Computed values

Formula	Space group	Method	Remark	Result
PtPdGeSi	Pmn2$_{1}$	DFT (PBEsol)	-	unit cell volume 122.8 Å³; number of atoms in the cell 8
Cd$_{3}$HgSSe$_{3}$	Pm	Stillinger-Weber (force field)	-	cell volume V 216.3 Å³; number of formula units Z 1; volume per atom 27.03 Å³
MgCdS2	Pm	BLYP	-	unit-cell volume 227.2 Å³; number of atoms in the cell 8
Ti3MoNi4	R-3m	DFT (PBEsol)	-	unit cell volume (hexagonal axes, Z = 3) 313.0 Å³
CdHg$_{3}$Se$_{4}$	P$\bar{4}$3m	DFT (PBE)	-	conventional cell volume 246.7 Å³; number of atoms in the cell 8
Ag$_{2}$NiSiTe$_{4}$	I$\bar{4}$2m	DFT (PBEsol)	-	volume of the unit cell 434.7 Å³; number of atoms in the cell 16; volume per atom 27.17 Å³
AlSeF	P-1	vdW-DF2	-	volume of the unit cell (Z = 2) 124.5 Å³
SrLa4Ge2BiO	I4/mcm	DFT (r2SCAN)	-	unit cell volume (36 atoms) 1069 Å³
LaSc$_{2}$NO$_{2}$	P$\bar{3}$m1	DFT (PBEsol)	-	unit cell volume (6 atoms) 75.28 Å³
LuRhF$_{6}$	R$\bar{3}$	rev-vdW-DF2	-	unit cell volume (hexagonal axes, Z = 3) 328.5 Å³
OsSb2	Pnnm	rVV10	-	unit cell volume (Z = 2) 137.2 Å³
PtAl$_{7}$	Fmmm	DFT (PBEsol)	-	unit cell volume (Z = 4) 493.8 Å³
Ga5P2As2Sb	R3m	r²SCAN+SOC	-	cell volume V (hexagonal axes) 686.1 Å³; number of atoms in the cell 30
cesium magnesium fluoride	Pm$\bar{3}$m	DFT (r2SCAN)	-	unit cell volume 74.08 Å³; number of formula units Z 1; volume per atom 14.82 Å³
MnCo$_{2}$B	Cm	DFT (r2SCAN)	-	volume of the unit cell 79.60 Å³; number of atoms in the cell 8
alpha-cesium chloride	-	PET-OMat-S (machine-learned potential)	-	unit cell volume 74.54 Å³; number of atoms in the cell 2
CrMnNi$_{6}$	P4/mmm	PET-OMat-S (machine-learned potential)	-	unit cell volume 89.09 Å³; number of atoms in the cell 8; volume per atom 11.14 Å³
SrAgAl2Si	Imm2	DFT (PBEsol)	doubtful: it relaxed to a cell whose proportions differ from the given one's by over 8%	conventional cell volume (Z = 2) 202.2 Å³
BaBeO$_{2}$	Cmce	r²SCAN+rVV10	-	cell volume V (32 atoms) 411.2 Å³
Al$_{5}$P$_{2}$As$_{2}$Sb	R3m	PET-OMat-S (machine-learned potential)	-	unit-cell volume (hexagonal axes) 708.2 Å³; number of formula units Z 3
SrZn$_{2}$Sn$_{2}$	P2$_{1}$/m	DFT (r2SCAN)	-	volume of the unit cell 242.4 Å³; number of formula units Z 2; volume per atom 24.24 Å³
SnGeO$_{4}$	Cmmm	DFT (PBEsol)	-	volume of the unit cell 129.5 Å³; number of formula units Z 2; volume per atom 10.80 Å³
A15 niobium-germanium	-	DFT (PBEsol)	-	volume of the unit cell (8 atoms) 133.0 Å³
SrIn$_{2}$As$_{2}$	P6$_{3}$/mmc	DFT (r2SCAN)	-	volume of the unit cell 285.2 Å³; number of atoms in the cell 10
Zr4PtCu	I422	MS-PBEl	-	unit cell volume 234.4 Å³; number of formula units Z 2
Na$_{4}$Br$_{3}$Cl	Pm$\bar{3}$m	PET-OMAD-S (machine-learned potential)	-	unit-cell volume 201.4 Å³; number of formula units Z 1
Y$_{3}$Zr$_{7}$Si$_{8}$	P1	DFT (r2SCAN)	-	unit-cell volume 356.0 Å³; number of atoms in the cell 18
CsRbNiH$_{6}$	P3m1	r²SCAN+rVV10	-	unit-cell volume 139.5 Å³; number of atoms in the cell 9
AgGeSb	P6$_{3}$mc	DFT (PBEsol)	-	unit cell volume (6 atoms) 134.1 Å³; volume per atom 22.36 Å³
Cu$_{2}$Cl$_{3}$	R$\bar{3}$c	DFT-LDA	-	cell volume (hexagonal axes) 508.6 Å³; number of formula units Z 6; volume per atom 16.95 Å³
CaPbCdO$_{2}$Br$_{2}$	Cm	r²SCAN+rVV10	-	unit-cell volume 302.3 Å³; number of atoms in the cell 14
MgHBO$_{2}$	C2	r²SCAN+rVV10	-	cell volume 594.0 Å³; number of atoms in the cell 40